NbPd2 in Immm
functional: r2SCAN, quasi-harmonic to first order, at constant pressure, with the electrons' part, if any
heat capacity at constant pressure at 300 K by r2SCAN: 74.1 J/(mol K)

RuRh₇ in Fm3̄m
functional: r²SCAN
energy above hull: 23 meV/atom
cohesive energy: 5.53 eV/atom
states at Fermi level: 1.26 per eV per atom
unenhanced Sommerfeld coefficient: 23.76 mJ/(mol K²)
density: 12.46 g/cm³

Cu₂ZnSnSe₂S₂ in Fmm2
functional: r²SCAN
isochoric heat capacity (50 K): 65.6 J/(mol K)
isochoric heat capacity (100 K): 125.6 J/(mol K)
isochoric heat capacity (200 K): 172.8 J/(mol K)
isochoric heat capacity (298 K): 186.4 J/(mol K)
isochoric heat capacity (600 K): 196.0 J/(mol K)
isochoric heat capacity (1000 K): 198.4 J/(mol K)

La₃YO₆ in R3̄
functional: first-order quasi-harmonic phonons in HSE06 (with r2SCAN's k-mesh correction)
Reuss bulk modulus at 300 K by HSE06: 121.4 GPa
mean linear thermal expansion from 300 to 1000 K by HSE06: 8.5 10⁻⁶/K
mean linear thermal expansion at 300 K by HSE06: 7.6 10⁻⁶/K
mean Grüneisen parameter at 300 K by HSE06: 1.39
heat capacity at constant pressure at 300 K by HSE06: 215 J/(mol K)
thermal pressure coefficient at 300 K by HSE06: 2.82 MPa/K

Sr₂Au₄ZnGa₃ in P4̄m2
functional: r²SCAN
energy above hull: 0.0 meV/atom
cohesive energy: 3.35 eV/atom
states at Fermi level: 0.49 per eV per atom
unenhanced Sommerfeld coefficient: 11.6 mJ/(mol K²)
density: 9.63 g/cm³
formation energy with spin-orbit coupling: -0.637 eV/atom

TaV₂N₃ in P6₃mc
functional: PBEsol+DMFT
electronic heat capacity coefficient γ: 9.462 mJ/(mol K²)

V₅Pd₄Pt in P4/mmm
functional: r²SCAN
energy above hull: 81 meV/atom
cohesive energy: 4.85 eV/atom
states at Fermi level: 1.00 per eV per atom
unenhanced Sommerfeld coefficient: 23.6 mJ/(mol K²)
density: 10.21 g/cm³
formation energy with spin-orbit coupling: -0.302 eV/atom

La₃Ni₂Rh₆Pt in R3̄m
functional: r²SCAN
energy above hull: 0.0 meV/atom
cohesive energy: 5.57 eV/atom
states at Fermi level: 0.59 per eV per atom
unenhanced Sommerfeld coefficient: 16.8 mJ/(mol K²)
density: 10.63 g/cm³
formation energy with spin-orbit coupling: -0.618 eV/atom